DFT results

DFT (r2SCAN) predicts that the (102) surface of Al2BeSiN4 in #121 has a valence band maximum below the vacuum level of 5.3 eV.
DFT (r2SCAN) predicts that the (210) surface of ordered In0.75Al0.25P in #215 (P-terminated, with InAl beneath, from the bulk band edges) has a valence band maximum below the vacuum level of 5.3 eV.
hybrid DFT (HSE06) gives the (001) surface of zavaritskite (BiOF) (F-terminated, with Bi beneath, from the bulk band edges) a valence band maximum below the vacuum level of 7.4 eV.
DFT (r2SCAN) predicts that the (100) surface of half-Heusler ErAuSn in F-43m (ending in half a plane of Au over ErSn, from the bulk band edges) (remark: 4f levels left out) has a valence band maximum below the vacuum level of 3.9 eV.
DFT-PBEsol predicts that the (110) surface of BeCN2 in I-42d (8.1 Å film) has a valence band maximum below the vacuum level of 6.6 eV.
hybrid DFT (HSE06) predicts that the (01-11) surface of WSc2Ba3O9 in #164 (Sc2WO6-terminated, with O beneath, from the bulk band edges) has a valence band maximum below the vacuum level of 6.6 eV.
r²SCAN+U gives the (111) surface of V2O3 in #45 (terminated by 3 O, with 2 O beneath, from the bulk band edges) a valence band maximum below the vacuum level of 4.8 eV.
r²SCAN+rVV10 gives the (110) surface of Ga2SiSe in #122 a valence band maximum below the vacuum level of 5.2 eV.
DFT-PBEsol gives the (100) surface of Zn3Cd2S3Se2 in #44 (thickness t = 4.0 Å) a valence band maximum below the vacuum level of 5.8 eV.
hybrid DFT (HSE06) gives the (11-1) surface of MoLuO4 in #15 (terminated by half a layer of O, with Mo beneath, from the bulk band edges) a valence band maximum below the vacuum level of 7.1 eV.
DFT (r2SCAN) gives the (001) surface of SrLiN in #131 (terminated by half a layer of LiN, with Sr beneath, from the bulk band edges) a valence band maximum below the vacuum level of 2.1 eV.
r²SCAN+rVV10 gives the (101) surface of RbBaTaS4 in Pnma (ending in 2 S over Rb, from the bulk band edges) a valence band maximum below the vacuum level of 5.3 eV.
hybrid DFT (HSE06) gives the (100) surface of Al4Y2Sr6O15 in #5 (O-terminated, with O and Al beneath, from the bulk band edges) a valence band maximum below the vacuum level of 7.2 eV.
DFT (r2SCAN) gives the (101) surface of Ra3Bi2O6 in I4/mmm a valence band maximum below the vacuum level of 3.0 eV.
r²SCAN+U gives the (001) surface of CrLiP2O7 in #4 (O-terminated, with PO and O beneath, from the bulk band edges) a valence band maximum below the vacuum level of 9.3 eV.
DFT (LDA) predicts that the (10-10) surface of GaAl2As3 in P63mc (3.5 Å film) has a valence band maximum below the vacuum level of 5.7 eV.